First-principles data

According to r2SCAN meta-GGA, YCo<sub>4</sub>Ga (P6/mmm, No. 191) has an energy above the convex hull of 23 meV per atom, an energy of cohesion of 4.54 eV atom⁻¹, a DOS at E<sub>F</sub> of 0.69 per eV per atom, a γ<sub>band</sub> of 9.78 mJ/(mol K²) and a ρ<sub>calc</sub> of 7.62 g cm⁻³.